DFT results

Task: estimate the r2SCAN result for Ca8Mg in I4/mmm.
Answer: Im ε_inter at ħω = 0.5 eV 57, Im ε_inter at ħω = 0.75 eV 25, Im ε_inter at ħω = 1 eV 19, Im ε_inter at ħω = 1.25 eV 15, Im ε_inter at ħω = 1.5 eV 8.9 and Im ε_inter at ħω = 2 eV 4.0

Task: estimate the r2SCAN result for MgGeP in R-3m.
Answer: Im ε_inter at ħω = 3 eV 6.1 and Im ε_inter at ħω = 5 eV 14

Q: What does r2SCAN+rVV10 give for Sr2CaLaS4 in P2/m?
A: The Im ε_inter at ħω = 3 eV is 0.20 and the Im ε_inter at ħω = 5 eV is 4.3.

Task: estimate the r2SCAN+rVV10 result for NbPt2Se3 in P21/m.
Answer: Im ε_inter at ħω = 3 eV 13 and Im ε_inter at ħω = 5 eV 7.8

Task: estimate the r2SCAN result for CaY2Ag2Al7 in R-3m.
Answer: Im ε_inter at ħω = 3 eV 16 and Im ε_inter at ħω = 5 eV 5.6

Task: estimate the r2SCAN result for Sr2CaYS4 in P2/m.
Answer: Im ε_inter at ħω = 3 eV 0.16 and Im ε_inter at ħω = 5 eV 4.2

Task: estimate the r2SCAN result for ZrCoSn in P-62m.
Answer: Im ε_inter at ħω = 0.5 eV 8.7, Im ε_inter at ħω = 0.75 eV 17, Im ε_inter at ħω = 1 eV 23, Im ε_inter at ħω = 1.25 eV 27, Im ε_inter at ħω = 1.5 eV 29 and Im ε_inter at ħω = 2 eV 29

Q: What does r2SCAN give for Y2Pd5Ag in Pbam?
A: The Im ε_inter at ħω = 0.5 eV is 0.60, the Im ε_inter at ħω = 0.75 eV is 0.35, the Im ε_inter at ħω = 1 eV is 1.7, the Im ε_inter at ħω = 1.25 eV is 7.8, the Im ε_inter at ħω = 1.5 eV is 17 and the Im ε_inter at ħω = 2 eV is 25.

Q: What does r2SCAN give for InGaSn2 in P4/mmm?
A: The Im ε_inter at ħω = 3 eV is 7.9 and the Im ε_inter at ħω = 5 eV is 1.4.

Q: What does r2SCAN give for ZrPt7Si2 in I4/mmm?
A: The Im ε_inter at ħω = 3 eV is 18 and the Im ε_inter at ħω = 5 eV is 11.

Q: What does r2SCAN give for Ca2AgZn4Ge3 in P-4m2?
A: The Im ε_inter at ħω = 0.5 eV is 20, the Im ε_inter at ħω = 0.75 eV is 13, the Im ε_inter at ħω = 1 eV is 17, the Im ε_inter at ħω = 1.25 eV is 14, the Im ε_inter at ħω = 1.5 eV is 19 and the Im ε_inter at ħω = 2 eV is 17.

Task: estimate the r2SCAN+rVV10 result for RhTiTe4 in C2/m.
Answer: Im ε_inter at ħω = 0.5 eV 11, Im ε_inter at ħω = 0.75 eV 11, Im ε_inter at ħω = 1 eV 11, Im ε_inter at ħω = 1.25 eV 14, Im ε_inter at ħω = 1.5 eV 16 and Im ε_inter at ħω = 2 eV 16

Q: What does r2SCAN give for Mg2Zn3Ga3 in Pmmm?
A: The Im ε_inter at ħω = 0.5 eV is 83, the Im ε_inter at ħω = 0.75 eV is 52, the Im ε_inter at ħω = 1 eV is 36, the Im ε_inter at ħω = 1.25 eV is 38, the Im ε_inter at ħω = 1.5 eV is 43 and the Im ε_inter at ħω = 2 eV is 26.

Q: What does r2SCAN give for Y2Sc3Si4 in P21/c?
A: The Im ε_inter at ħω = 0.5 eV is 50, the Im ε_inter at ħω = 0.75 eV is 25, the Im ε_inter at ħω = 1 eV is 15, the Im ε_inter at ħω = 1.25 eV is 16, the Im ε_inter at ħω = 1.5 eV is 20 and the Im ε_inter at ħω = 2 eV is 17.

Q: What does r2SCAN give for Cu2Au in Pnma?
A: The Im ε_inter at ħω = 3 eV is 7.5 and the Im ε_inter at ħω = 5 eV is 5.0.

Q: What does r2SCAN give for La4PtZn3 in P4/mmm?
A: The Im ε_inter at ħω = 3 eV is 7.6 and the Im ε_inter at ħω = 5 eV is 10.

Task: estimate the r2SCAN result for Hf2Fe3Ir in R-3m.
Answer: Im ε_inter at ħω = 0.5 eV 47, Im ε_inter at ħω = 0.75 eV 43, Im ε_inter at ħω = 1 eV 31, Im ε_inter at ħω = 1.25 eV 29, Im ε_inter at ħω = 1.5 eV 33 and Im ε_inter at ħω = 2 eV 30

Q: What does r2SCAN give for Ru2ZnB in Cmcm?
A: The Im ε_inter at ħω = 0.5 eV is 50, the Im ε_inter at ħω = 0.75 eV is 34, the Im ε_inter at ħω = 1 eV is 26, the Im ε_inter at ħω = 1.25 eV is 23, the Im ε_inter at ħω = 1.5 eV is 20 and the Im ε_inter at ħω = 2 eV is 21.

Q: What does r2SCAN+rVV10 give for Sr2RhPt3Bi4 in P-4m2?
A: The Im ε_inter at ħω = 0.5 eV is 61, the Im ε_inter at ħω = 0.75 eV is 31, the Im ε_inter at ħω = 1 eV is 26, the Im ε_inter at ħω = 1.25 eV is 20, the Im ε_inter at ħω = 1.5 eV is 17 and the Im ε_inter at ħω = 2 eV is 12.

Q: What does r2SCAN give for LuPdCuCd in F-43m?
A: The Im ε_inter at ħω = 0.5 eV is 102, the Im ε_inter at ħω = 0.75 eV is 55, the Im ε_inter at ħω = 1 eV is 20, the Im ε_inter at ħω = 1.25 eV is 9.1, the Im ε_inter at ħω = 1.5 eV is 5.1 and the Im ε_inter at ħω = 2 eV is 2.6.

Q: What does r2SCAN give for La2Pt4In3Ge in P-4m2?
A: The Im ε_inter at ħω = 0.5 eV is 92, the Im ε_inter at ħω = 0.75 eV is 51, the Im ε_inter at ħω = 1 eV is 34, the Im ε_inter at ħω = 1.25 eV is 22, the Im ε_inter at ħω = 1.5 eV is 20 and the Im ε_inter at ħω = 2 eV is 13.

Q: What does r2SCAN give for Au5GeBi2 in Cm?
A: The Im ε_inter at ħω = 3 eV is 15 and the Im ε_inter at ħω = 5 eV is 5.8.

Q: What does r2SCAN give for Ba2MgAu4Ge3 in P-4m2?
A: The Im ε_inter at ħω = 3 eV is 12 and the Im ε_inter at ħω = 5 eV is 6.0.

Task: estimate the r2SCAN result for Rh4Pt4Sb in I4/mmm.
Answer: Im ε_inter at ħω = 3 eV 14 and Im ε_inter at ħω = 5 eV 6.2